Within DFT (r2SCAN), orthorhombic InCuAu2Sn2 (Immm) (remark: doubtful: it relaxed to a cell whose proportions differ from the given one's by over 8%) is found to have a unit cell volume of 245.5 Å³ and a number of atoms in the cell of 12.

Within DFT (r2SCAN), tetragonal ThAgPO (P4/nmm) is found to have a unit cell volume (Z = 2) of 139.6 Å³.

gamma-indium monoselenide was studied in PBE+D3(BJ), where its unit cell volume (hexagonal axes, 12 atoms) equals 351.9 Å³.

trigonal Si2SbAs3O14 (P3) was studied in DFT-PBE, where its unit cell volume equals 278.3 Å³ and its number of formula units Z equals 1.

rhombohedral MgZnSe2 (R3m) was studied in hybrid DFT (HSE06), where its unit cell volume (hexagonal axes) equals 297.0 Å³ and its number of formula units Z equals 3.

Within hybrid DFT (HSE06), LaHf2Cu3In6 (C2/m) is found to have a unit cell volume of 505.0 Å³, a number of formula units Z of 2 and a volume per atom of 21.04 Å³.

Within PET-MAD-S 1.6 (machine-learned potential), monoclinic RbLiF2 (C2/c) is found to have a unit cell volume (32 atoms) of 497.9 Å³ and a volume per atom of 15.56 Å³.

Within PBE0, tetragonal AuI (gold monoiodide) (P4_2/ncm) is found to have a unit cell volume of 328.6 Å³ and a number of atoms in the cell of 8.

rhombohedral SrPtO3 (R-3) was studied in DFT (r2SCAN), where its unit cell volume (hexagonal axes) equals 422.3 Å³ and its number of atoms in the cell equals 30.

Within DFT (r2SCAN), tetragonal Rb2IBr (P4/mmm) is found to have a unit cell volume of 186.0 Å³ and a number of formula units Z of 1.

Within DFT (r2SCAN), Zr2Zn2Sn (P-31m) is found to have a unit cell volume of 571.2 Å³ and a number of atoms in the cell of 30.

trigonal KPS2 (P-3m1) was studied in DFT (LDA), where its unit cell volume (4 atoms) equals 80.16 Å³.

rhombohedral Ca4CdPb2 (R-3m) was studied in N12, where its unit cell volume (hexagonal axes) equals 664.7 Å³ and its number of atoms in the cell equals 21.

Ba7Sr4Ca (P-3m1) was studied in PET-MAD-S 1.6 (machine-learned potential), where its unit cell volume (12 atoms) equals 705.0 Å³ and its volume per atom equals 58.75 Å³.

triclinic USeBr (P-1) was studied in r²SCAN+rVV10, where its unit cell volume equals 363.8 Å³, its number of atoms in the cell equals 12 and its volume per atom equals 30.32 Å³.

orthorhombic Rb2NaFeSi2 (Ibam) was studied in DFT-PBE, where its unit cell volume (24 atoms) equals 845.5 Å³.